Computed values

Crystal, Symmetry, System, Functional, Remark, Result, observed
AsGaO3, Cm, -, r²SCAN, -, powder d_eff 3.30 pm/V; largest nonlinear optical coefficient d with fundamental and second harmonic polarised in the same direction 5.03 pm/V; Miller's rule coefficient Δ 0.146 pm/V, -
Cs2MnS4Ti, Fddd, -, r2SCAN+rVV10, -, nearest-neighbour Ti–S distance 2.27 Å; nearest-neighbour Mn–S distance 2.37 Å; nearest-neighbour Cs–S distance 3.62 Å, -
In2S2Se3Zn2, P-3m1, -, rev-vdW-DF2, doubtful: the gap is so narrow that the bands may be inverted, mh* (harmonic average over directions) 0.848 m_0, -
Nb3Se2, I4/mmm, -, r²SCAN, -, Tc (μ* = 0.10) 0.80 K; Tc (μ* = 0.16) 0.11 K, -
Ba2CuNi3Si2, P3m1, -, r²SCAN, -, "ħω_p (intraband, unscreened) 4.77 eV; smallest principal Drude plasma energy ħω_p 1.27 eV; position of the lowest plasmon resonance 11.22 eV; localised surface plasmon Q factor (−ε1/ε2) for 633 nm light 0.18; solar energy absorption of an opaque layer 44 %; daylight transmittance of a 10 nm film 40 %", -
Bi4O7, P-1, (100)-plane biaxial strain: +3%, r2SCAN+D4, -, ⟨ε∞⟩ 5.938; orientationally averaged refractive index in the long-wavelength limit 2.437, -
thorium(IV) oxide, P63/mmc, -, HSE06+D3, -, E_f -3.32 eV atom⁻¹, ThO2 (Fm-3m): formation enthalpy = -1240 kJ/mol
AgBrCl6Mo, P1, -, r2SCAN+rVV10, -, Vzz(Br) 19.8 ×10²¹ V/m²; asymmetry parameter of the electric field gradient at Br 0.83; size of the Br NMR quadrupolar coupling CQ 148 MHz; position of the highest-frequency peak in the bromine NQR spectrum 82.1 MHz, -